Within r2SCAN+rVV10 with HSE06 band edges, Pnma NiGe(101) on P212121 GeF2(100) (remark: this method failed a lab check: a barrier's change between two metals on one substrate) is found to have a Schottky barrier to the conduction band of 2.90 eV and a Schottky barrier to the valence band of 2.24 eV.